{"formula": "LaZrAs", "sg": "P4/nmm", "case": "neutral As vacancy, 24-atom cell, from the pure elements", "xc": "HSE06", "remark": "doubtful: it includes the strain energy of another functional's geometry", "formation enthalpy [eV]": 5.17}
{"formula": "tetragonal Mn2B", "sg": "I4/mcm", "case": "neutral B vacancy, B-rich", "xc": "r2SCAN", "formation enthalpy [eV]": 1.76}